- ordered Ga0.5In0.5As (C2/m, no. 12): PET-OMAD-S (machine-learned potential) volume of the conventional unit cell 164.7 Å³, number of atoms in the cell 8
- CsCl-type VTc: DFT (PBE) unit cell volume (Z = 1) 27.56 Å³
- hcp Zn: DFT (PBEsol) unit cell volume (2 atoms) 28.26 Å³
- V2O5 (P4/n): HSEsol unit cell volume 179.1 Å³, number of formula units Z 2
- ordered CdS0.5Se0.5 (P4/mmm, no. 123): AM05 unit-cell volume (4 atoms) 84.95 Å³
- Sb2Te2Se3 (C2/m, no. 12): r²SCAN+D3(BJ) unit-cell volume (14 atoms) 457.9 Å³, volume per atom 32.71 Å³
- LaOF (F-43m, no. 216): DFT (r2SCAN) unit cell volume (Z = 4) 189.5 Å³
- TaIrCo (P63/mmc, no. 194): N12 unit-cell volume 81.90 Å³, number of formula units Z 2
- CaZnHf2O6 (P4/mmm): DFT (PBE) unit cell volume (10 atoms) 135.0 Å³
- Y4Ni3Zn (Pmm2, no. 25): DFT (r2SCAN) volume of the conventional unit cell 166.5 Å³, number of formula units Z 1, volume per atom 20.81 Å³
- BaNi3V2O8(OH)2 (R-3m): r²SCAN+U unit cell volume (hexagonal axes) 625.9 Å³, number of formula units Z 3
- CrCo2Ge (P4/mmm, no. 123): DFT (r2SCAN) unit cell volume (4 atoms) 46.45 Å³